Q: What does r2SCAN meta-GGA give for Hf2Al4C5 (R-3m)?
A: The cell volume (hexagonal axes) is 388.7 Å³ and the number of formula units Z is 3.

Task: estimate the r2SCAN+rVV10 result for Ag2PtI6 (P-31m).
Answer: unit cell volume (9 atoms) 310.1 Å³ and volume per atom 34.46 Å³

Task: estimate the r2SCAN+D4 result for wurtzite BN.
Answer: cell volume V (4 atoms) 23.44 Å³

Q: What does r2SCAN meta-GGA give for NiAs-type IrSb?
A: The conventional cell volume is 78.24 Å³, the number of atoms in the cell is 4 and the volume per atom is 19.56 Å³.

Task: estimate the GGA-PBEsol result for Zr3WCo2Si3 (Amm2).
Answer: cell volume V 274.2 Å³ and number of atoms in the cell 18

Task: estimate the r2SCAN meta-GGA result for Mg₃Y₂CuAu (P1, triclinic).
Answer: unit-cell volume 486.3 Å³, number of atoms in the cell 21 and volume per atom 23.16 Å³

Q: What does HSE06 hybrid DFT give for Re₃Fe (P6₃/mmc, hexagonal) (remark: doubtful)?
A: The volume of the unit cell is 111.8 Å³ and the number of formula units Z is 2.

Q: What does GGA-PBEsol give for CaLa₃Pt₂Si₂ (Cm, monoclinic)?
A: The unit cell volume is 784.4 Å³, the number of formula units Z is 4 and the volume per atom is 24.51 Å³.

Q: What does GGA-PBEsol give for Sc₃Ir₃Rh₃Al₂Ga (Imm2, orthorhombic)?
A: The cell volume V (Z = 2) is 351.6 Å³ and the volume per atom is 14.65 Å³.

Q: What does r2SCAN meta-GGA give for Sc3BIn (R-3m)?
A: The unit cell volume (hexagonal axes, 15 atoms) is 308.9 Å³.

Q: What does r2SCAN meta-GGA give for LaGeS₃ (P2₁/c, monoclinic)?
A: The unit-cell volume is 482.4 Å³ and the number of formula units Z is 4.

Task: estimate the r2SCAN+rVV10 result for Rb₃Na₃Gd₂Br₁₂ (P1, triclinic).
Answer: conventional cell volume 656.6 Å³ and number of formula units Z 1

Q: What does HSE06 hybrid DFT give for CuGe₂Te₃ (Imm2, orthorhombic)?
A: The unit-cell volume (Z = 2) is 300.5 Å³.

Task: estimate the HSE06 hybrid DFT result for Ti₅Ir (P4/mmm, tetragonal).
Answer: cell volume V (Z = 1) 98.10 Å³

Q: What does r2SCAN meta-GGA give for Nb5Ga3 (I4/mcm)?
A: The cell volume (32 atoms) is 537.9 Å³.

Q: What does GGA-PBE give for Na2Li2Se3S (P3m1)?
A: The unit cell volume is 177.7 Å³ and the number of formula units Z is 1.

Task: estimate the r2SCAN meta-GGA result for Sc6C3As (P21/m).
Answer: cell volume V (Z = 2) 318.2 Å³

Task: estimate the GGA-PBE result for BaAuSb (P63/mmc).
Answer: unit cell volume 191.0 Å³ and number of formula units Z 2

Q: What does GGA-PBE give for SnGeSi4 (Imm2)?
A: The conventional cell volume (Z = 2) is 279.7 Å³.

Q: What does r2SCAN meta-GGA give for Ga8As7P (P3m1)?
A: The unit cell volume is 358.7 Å³ and the number of formula units Z is 1.

Q: What does r2SCAN meta-GGA give for Lu₂ZnO₄ (Fd-3m, cubic)?
A: The unit-cell volume (56 atoms) is 751.0 Å³.

Task: estimate the r2SCAN0 result for Ca₅Hg₇O₁₂ (C2/c, monoclinic).
Answer: conventional cell volume 1638 Å³ and number of formula units Z 4

Task: estimate the optB86b-vdW result for SrPtSn₂Si (I4mm, tetragonal).
Answer: conventional cell volume 234.8 Å³, number of formula units Z 2 and volume per atom 23.48 Å³

Task: estimate the r2SCANh result for In₁₆RuMo₇O₄₈ (Cmmm, orthorhombic).
Answer: unit-cell volume 1751 Å³ and number of atoms in the cell 144

Task: estimate the r2SCAN meta-GGA result for BaAl₂SnO₆ (P4/mmm, tetragonal).
Answer: unit cell volume 106.6 Å³ and number of formula units Z 1

Task: estimate the r2SCAN meta-GGA result for KOsO₃ (Fd-3m, cubic).
Answer: unit cell volume (Z = 16) 1111 Å³ and volume per atom 13.89 Å³

Task: estimate the GGA-PBEsol result for PbSnTe₂ (P4/mmm, tetragonal).
Answer: cell volume 129.3 Å³ and number of atoms in the cell 4

Task: estimate the MACE-MPA-0 (machine-learned potential) result for Nb4AsP3 (Cm).
Answer: cell volume V (16 atoms) 255.9 Å³

Task: estimate the PET-OMat-S (machine-learned potential) result for Li₂Ag₄PtNi (R-3m, rhombohedral).
Answer: conventional cell volume (hexagonal axes, Z = 3) 372.2 Å³

Task: estimate the r2SCAN meta-GGA result for ScIn₃ (I4/mmm, tetragonal).
Answer: cell volume 364.6 Å³, number of atoms in the cell 16 and volume per atom 22.79 Å³

Q: What does HSE06 hybrid DFT give for SrCu₂SiS₃Se (P1, triclinic)?
A: The unit cell volume is 173.1 Å³, the number of formula units Z is 1 and the volume per atom is 21.64 Å³.

Task: estimate the SCAN result for BaPdGe₃ (I4mm, tetragonal).
Answer: cell volume 214.8 Å³ and number of formula units Z 2